First-principles data

Q: What does PET-MAD-S 1.6 (machine-learned potential) give for GaIn₂Zn₂Ge (space group P1) (remark: doubtful)?
A: The bulk modulus is 48 GPa.

Task: estimate the r²SCAN result for NbP₂O₇ (space group P2₁).
Answer: bulk modulus 62 GPa

Task: estimate the r²SCAN result for CuCaAsO₄ (space group Imma).
Answer: bulk modulus 88 GPa

Task: estimate the PET-OMAD-S+D3(BJ) (machine-learned potential) result for CdBaOTe (space group P6₃mc).
Answer: bulk modulus 48 GPa

Task: estimate the r²SCAN result for BeZn₃S₄ (space group R3m).
Answer: bulk modulus 82 GPa

Q: What does GGA-PBEsol give for Li₃B₂C₆ (space group Fmm2)?
A: The bulk modulus is 166 GPa.

Task: estimate the r²SCAN result for SnMg₂ScC (space group P4/mmm).
Answer: bulk modulus 85 GPa

Q: What does r²SCAN give for Ru₃MgY₂ (space group P6₃/mmc)?
A: The bulk modulus is 123 GPa.

Q: What does r²SCAN+rVV10 give for ZnMnIn4Se8 (space group P-4)?
A: The bulk modulus is 36 GPa.

Q: What does HSE give for SnAl₃Ru₄ (space group Pmmm)?
A: The bulk modulus is 221 GPa.

Q: What does r²SCAN give for GdCdSn (space group P-62m)?
A: The bulk modulus is 64 GPa.

Q: What does r²SCAN give for Ba₄Sb₆O₁₉ (space group I23)?
A: The bulk modulus is 103 GPa.

Task: estimate the r²SCAN result for Y₂SiTe (space group R3̄m).
Answer: bulk modulus 64 GPa

Task: estimate the PET-MAD-S 1.6 (machine-learned potential) result for ScWN3 (space group Pm).
Answer: bulk modulus 126 GPa

Task: estimate the r²SCAN result for Rh₂Ti₂La (space group I4/mmm).
Answer: bulk modulus 117 GPa

Task: estimate the r²SCAN result for ZrNa₂O₃ (space group Fddd).
Answer: bulk modulus 99 GPa